First-principles data

ScTa2Ir9 (P4/mmm) was studied in r²SCAN, where its field gradient Vzz (Sc) equals 0.78 ×10²¹ V/m², its field gradient's asymmetry (Sc) equals 0.00, its quadrupole coupling size (Sc) equals 4.13 MHz, its highest NQR line (Sc) equals 0.884 MHz, its field gradient Vzz (Ta) equals -1.64 ×10²¹ V/m² and its field gradient's asymmetry (Ta) equals 0.00.